DFT results

compound	space group	system	method	remark	formation enthalpy [eV]
SrMg2Pd intermetallic	Cmcm	neutral interstitial H (H_i), 32-atom cell, from the pure elements	DFT (PBEsol)	-	-0.39
Ba2MgSi2O7	P-421m	neutral Ba vacancy, Ba-rich	r2SCAN meta-GGA	-	10.98
Ni2AuCu intermetallic	I-4m2	neutral Ni-site vacancy (V_Ni) (site 1 of 2), 32-atom cell, from the pure elements	SevenNet-0 (machine-learned potential)	-	0.61
Hf2ZrS4Te2	P3m1	neutral Zr vacancy, 36-atom cell, from the pure elements	HSE06+D3(BJ)	doubtful: it includes the strain energy of another functional's geometry	5.49
SrMg6Au4 intermetallic	P-6m2	neutral interstitial O (O_i), 33-atom cell, from the pure elements	r2SCAN+D3(BJ)	-	-3.47
barium lead chloride (BaPbCl4)	P4/mmm	neutral Ba-on-Pb antisite defect (Ba_Pb), 24-atom cell, from the pure elements	DFT-LDA	doubtful: it includes the strain energy of another functional's geometry	-4.66
MnB2GeO6	R-3	neutral Mn-site vacancy (V_Mn), 40-atom cell, from the pure elements	DFT (PBEsol)	-	3.06
CsAgBr2Cl	I4/mmm	neutral Ag-site vacancy (V_Ag) (next to 4 Br and 2 Cl), 30-atom cell, from the pure elements	PET-OMat-S (machine-learned potential)	-	1.68
hafnium antimonide (HfSb2)	P4/nmm	neutral Sb-on-Hf antisite defect (Sb_Hf), 24-atom cell, Sb-rich	PET-OMat-S (machine-learned potential)	-	1.10
Hf2Ni3CuAl2	P3m1	neutral Al vacancy (next to 6 Ni), 32-atom cell, from the pure elements	MACE-MPA-0 (machine-learned potential)	-	3.16
Pb5SSe2Te2	Immm	neutral Se-on-Pb antisite defect (Se_Pb) (next to 2 S and 4 Te), 30-atom cell, from the pure elements	DFT (PBEsol)	doubtful: a reported test of magnetic order or of stability may not show what is said of it	1.41
K4Hg2PoSe	I4_1/amd	neutral Se-site vacancy (V_Se), Se-rich	r2SCAN+rVV10	-	3.90